Calculated properties

Cd3HgS2Se2 (R3m), +3.38% shear strain between [0001] and [11-20] | HSE06 hybrid DFT | calculated direct band gap: 0.973 eV | total energy per atom referenced to zero strain: 1.460 meV per atom | shearing stress: 0.506 GPa
SrAg3Sb2 (C2/m) | r²SCAN+rVV10 | cell volume per atom: 24.4 Å³ per atom
Ag2Hg4B2Se3S5 (P1) | B3PW91 | calculated VBM–CBM gap: 1.62 eV
RbCdCl2F (P4/mmm) | r²SCAN+rVV10 shifted to the HSE06 gap | refractive index extrapolated to infinite wavelength: 1.69 | high-frequency relative permittivity: 2.85 | RI at 589 nm: 1.71 | optical birefringence (λ → ∞): 0.077 | Δn at 589 nm: 0.085 | Abbe coefficient: 42
BaHSCl (P6_3mc) | r2SCAN meta-GGA | frequency of the lowest Γ-point optical mode (negative values denote imaginary frequencies): 44.76 cm^-1 | mean clamped-ion dielectric constant: 3.106 | directionally averaged long-wavelength refractive index: 1.762 | optical birefringence (extraordinary minus ordinary): -0.071
Rb2CuF4 (Cmce) | r2SCAN meta-GGA | shortest Cu–F bond length: 1.91 Å | shortest Rb–F bond length: 2.81 Å
Ta2VO6 (P4_2/mnm) | r²SCAN+U | elastic compliance sum S11 + S12 at 0 K: 2.84 1/TPa | s13(0 K): -1.03 1/TPa | s33(0 K): 3.36 1/TPa
strontium magnesium tungstate (I4/m) | AFQMC on the volume (with the RPA's size correction) | AFQMC bulk modulus: 144.5 GPa | V0 (AFQMC): 12.30 Å³ per atom | relative change in cell volume on going from DFT to auxiliary-field QMC: -0.6 %
RaLaCuO2(BO3) (P4bm) | r2SCAN meta-GGA | shortest B–O bond length: 1.38 Å | shortest Cu–O bond length: 1.97 Å | shortest La–O bond length: 2.53 Å | shortest Ra–O bond length: 2.84 Å
LuNiGa2 (Cmcm) | r2SCAN meta-GGA | Re(ε) at 633 nm: -3.2 | absorptive part ε2 of the complex permittivity for 633 nm light: 25
C6H4AgN3O3 (P21/c) | r²SCAN+rVV10 | 4d orbital population per Ag atom (occupied states): 9.9 | normalized first moment of the occupied Ag 4d projected density of states about the VBM: -1.56 eV | 2p orbital population per C atom (occupied states): 2.6 | normalized first moment of the occupied C 2p projected density of states about the VBM: -5.41 eV | 2p orbital population per O atom (occupied states): 4.5 | normalized first moment of the occupied O 2p projected density of states about the VBM: -3.65 eV
La3SiN4F (Pnma) | r2SCAN meta-GGA | principal component of the electric field gradient at the silicon site: -1.88 ×10²¹ V/m² | asymmetry parameter η of the Si EFG tensor: 0.20 | principal component of the electric field gradient at the fluorine site: -2.10 ×10²¹ V/m² | asymmetry parameter η of the F EFG tensor: 0.69
KDP-type ammonium dihydrogen arsenate | BLYP | heat of formation: -0.80 eV per atom; vs experimental value: formation enthalpy = -1052 kJ/mol, or -0.9086 eV/atom (298 K)
BiRhI6 (C2) | HSE06+D3(BJ) (remark: without LO-TO splitting) | ω_max(Γ): 214 cm^-1
TiAlSi (Cmcm) | r2SCAN meta-GGA | unscreened free-carrier plasma energy ħω_p: 4.45 eV | minimum principal-axis bare plasma energy ħω_p,min: 3.30 eV | lowest plasmon frequency: 18.08 eV | fraction of incident sunlight absorbed by an opaque specimen: 45 % | daylight transmittance of a 10 nm film: 20 % | spectral width of the indefinite-permittivity range: 0.00 eV
CrSnMoO6 (P4_2nm) | r²SCAN+U | rms thermal displacement of O atoms parallel to c at 298 K: 0.062 Å | rms displacement of O perpendicular to c at 298 K: 0.072 Å